DFT results

r2SCAN+rVV10 gives orthorhombic Zn2GaO6N (Cmc21) a formation enthalpy of -1.27 eV/atom.